DFT results

Within r2SCAN, CaPd8Zn4 (I4/mmm) is found to have an electrons per atom (filled shells, Pd 4d) of 9.5, a band centre from the Fermi level (filled shells, Pd 4d) of -2.66 eV, an electrons per atom (filled shells, Zn 3d) of 10 and a band centre from the Fermi level (filled shells, Zn 3d) of -7.26 eV. The Sr(3d5/2) photoemission peak of orthorhombic SnSrO$_{3}$ (No. 62) was studied in HSE06, where its binding energy from the valence band top equals 129.27 eV. AlCuPdLa (No. 160) was studied in r2SCAN, where its electrons per atom (filled shells, Cu 3d) equals 9.7, its band centre from the Fermi level (filled shells, Cu 3d) equals -3.29 eV, its electrons per atom (filled shells, Al 3p) equals 2.4 and its band centre from the Fermi level (filled shells, Al 3p) equals -2.56 eV. Ir$_{2}$TaZrSr (No. 119) was studied in r2SCAN, where its wavelength (dip in reflectance) equals 530 nm and its reflectance (dip in reflectance) equals 38 %. Within r2SCAN, CuTi$_{2}$H$_{2}$ (No. 139) is found to have an interband ε2 (0.5 eV) of 50, an interband ε2 (0.75 eV) of 38, an interband ε2 (1 eV) of 31, an interband ε2 (1.25 eV) of 28, an interband ε2 (1.5 eV) of 23 and an interband ε2 (2 eV) of 15. Within r2SCAN+rVV10, amorphous germanium-antimony-selenium (23 at.% Ge, 11 at.% Sb and 66 at.% Se) (remark: a learned potential made the glass; this method failed its lab check; its conductivities tend to be low) is found to have a Allen-Feldman thermal conductivity at 300 K of 0.143 W/(m K) and a thermal diffusivity at 300 K of 0.113 mm²/s. Within r2SCAN+rVV10, DyTcB2 (Pnma) (partner: Al(111), face: (1 0 0)) is found to have a work of adhesion to Al(111) by r2SCAN+rVV10 of 3.03 J/m², a wetting ratio with Al(111) by r2SCAN+rVV10 of 1.38 and an energy of the interface with Al(111) by r2SCAN+rVV10 of 0.79 J/m². Ti6Al3CN2 (C2/m) was studied in AM05, where its density of states within about 0.4 eV of the Fermi level equals 0.475 states/eV per atom. Within r2SCAN, Pd$_{2}$EuGe (No. 62) is found to have a states at the Fermi level of 0.92 per eV per atom. Within MACE-MPA-0 (machine-learned potential), CdSr$_{2}$O$_{2}$I$_{2}$ (No. 12) is found to have a volume of 26.9 Å³ per atom. SrLa2SnN4 (Cmcm) was studied in r2SCAN, where its bulk modulus equals 102 GPa. cubic antiperovskite Ca$_{3}$AsN was studied in r2SCAN, where its electron Frohlich coupling equals 1.13, its electron polaron binding equals 42 meV, its electron polaron mass equals 0.43 m_e, its hole Frohlich coupling equals 1.09, its hole polaron binding equals 40 meV and its hole polaron mass equals 0.46 m_e. La3Co2B2N3 (I4/mmm) was studied in r2SCAN, where its shear modulus equals 74.3 GPa, its Young's modulus equals 193 GPa, its Poisson ratio equals 0.30, its density equals 7.14 g/cm³, its hydrostatic bulk modulus equals 161 GPa and its universal anisotropy index equals 0.25. Cu2MnTi3Se8 (R-3m) was studied in HSE06, where its computed band gap equals 0.00 eV. Within r2SCAN, RbZnP3O9 (R32) is found to have an energy above hull of 8 meV/atom, a cohesive energy of 5.02 eV/atom and a density of 2.88 g/cm³. P-type conduction in Ga$_{2}$SrP$_{2}$ (No. 166) was studied in HSE06 + spin-orbit coupling, where its Seebeck coefficient at 900 K (doping 1e+18 per cm³) equals 154 μV/K, its Seebeck coefficient at 900 K (doping 1e+19 per cm³) equals 243 μV/K and its Seebeck coefficient at 900 K (doping 1e+20 per cm³) equals 103 μV/K.